DFT results

We ran r2SCAN+rVV10 on a-Hf0.5Lu0.28La0.22O1.75 (remark: a learned potential made the glass) and found that its 300 K min. thermal conductivity (Cahill-Pohl) is 0.81 W/mK, its Cahill–Pohl κ_min in the high-temperature limit is 0.89 W/mK, its P-wave velocity VP is 4.54 km/s and its transverse sound speed cT is 2.33 km/s.
We ran r2SCAN+rVV10 on amorphous Sb20Te43Se37 (remark: a learned potential made the glass; its conductivities tend to be high) and found that its 300 K min. thermal conductivity (Cahill-Pohl) is 0.25 W/mK, its Cahill–Pohl κ_min in the high-temperature limit is 0.25 W/mK, its P-wave velocity VP is 2.23 km/s and its transverse sound speed cT is 1.21 km/s.